Computed values

Calculations on BaAg2AlSe4 (#121) with PBEsol yield a volume of the conventional unit cell (Z = 2) of 399.9 Å³.

Calculations on In6PAs5 (C222) with r2SCAN yield a unit-cell volume (Z = 2) of 672.5 Å³.

With PET-OMAD-S (machine-learned potential), we obtain for W3GeSi5 (Fmm2) a unit cell volume (36 atoms) of 490.8 Å³ and a volume per atom of 13.63 Å³.

Calculations on ordered Ga0.75Al0.25N (#156) with PBE yield a volume of the unit cell of 94.36 Å³ and a number of atoms in the cell of 8.

Calculations on WSnO4 (Pnna) with HSE06 yield a cell volume (Z = 4) of 332.5 Å³.

Calculations on SrYAgS2Se (#63) with r2SCAN+rVV10+SOC yield a volume of the conventional unit cell of 573.8 Å³ and a number of formula units Z of 4.

With HSEsol, we obtain for BaAgInP2 (#119) a unit-cell volume of 231.5 Å³ and a number of atoms in the cell of 10.

Calculations on Ca3Pd7As4 (#12) with r2SCAN yield a volume of the conventional unit cell (Z = 2) of 505.7 Å³ and a volume per atom of 18.06 Å³.